Simulation summary

formula  space group  method  volume [Å³/atom]
Sr2La8Si5CO26  P1, No. 1  r2SCAN  13.8
Cs2CaTe2  Ibam, No. 72  r2SCAN+rVV10  49.1